| Formula | Space group | System | Theory | Result |
|---|---|---|---|---|
| Ti4Cr | No. 87 | +3% biaxial strain in the (001) plane | DFT (PBEsol) | density of states within about 0.2 eV of the Fermi level 1.499 states/eV per atom; energy relative to the unstrained cell 17.40 meV/atom; mean in-plane stress, positive in tension 5.632 GPa |
| TaW7 | No. 166 | - | DFT (r2SCAN) | interband ε2 (0.5 eV) 35; interband ε2 (0.75 eV) 24; interband ε2 (1 eV) 24; interband ε2 (1.25 eV) 30; interband ε2 (1.5 eV) 30; interband ε2 (2 eV) 24 |
| Zn2NI | No. 62 | holes | HSE06 + spin-orbit coupling | Seebeck coefficient at 300 K (doping 1e+18 per cm³) 619 μV/K; Seebeck coefficient at 300 K (doping 1e+19 per cm³) 422 μV/K; Seebeck coefficient at 300 K (doping 1e+20 per cm³) 241 μV/K; Seebeck coefficient at 300 K (doping 1e+21 per cm³) 119 μV/K |
| Rb2AuAsS4 | P21/m | - | r²SCAN+rVV10 shifted to the HSE06 gap | calculated onset above band gap 0.24 eV; onset of direct absorption at 10 per μm 3.72 eV; direct absorption at 589 nm 0.70 per μm; efficiency of an ideal solar cell 0.5 μm thick by direct absorption 18.3 % |